Computed values

LiAm5Se8 (I-4) was studied in r2SCAN meta-GGA, where its sizes of spin moments (with spin-orbit coupling, Am) equals 5.84 μB, its sizes of spin moments (with spin-orbit coupling, Se) equals 0.19 μB and its net spin moment (with spin-orbit coupling) equals 29.29 μB per formula unit.

Within r2SCAN meta-GGA, the random-alloy phase of Co2Mn0.5Zr0.5Sn (Fm-3m) is found to have a mean sizes of spin moments in atomic spheres (Co) of 1.08 μB, a mean sizes of spin moments in atomic spheres (Mn) of 3.56 μB and a mean sizes of spin moments in atomic spheres (Zr) of 0.20 μB.